First-principles data

- FePd2Se2 (Ibam): r²SCAN states at the Fermi level per eV per atom of its element (Fe 3d) 0.55, states at the Fermi level per eV per atom of its element (Pd 4d) 0.43, states at the Fermi level per eV per atom of its element (Se 4p) 0.40
- TiGaGe (Cmcm): r²SCAN states at the Fermi level per eV per atom of its element (Ti 3d) 1.09, states at the Fermi level per eV per atom of its element (Ga 4s) 0.026, states at the Fermi level per eV per atom of its element (Ga 4p) 0.25, states at the Fermi level per eV per atom of its element (Ge 4s) 0.030, states at the Fermi level per eV per atom of its element (Ge 4p) 0.074
- HfZr2STe5 (Cm), 2D form, thickness 1 layer: r2SCAN+D3(BJ) cleavage energy 0.34 J/m²
- Sr2ScWO6 (P21/c): r2SCAN+U formation energy -3.18 eV per atom